PdIr3 (space group Pm-3m); PW91 (remark: doubtful: it includes the strain energy of another functional's geometry); mixing energy relative to Pd and Ir in the Fm-3m structure 176.6 meV per atom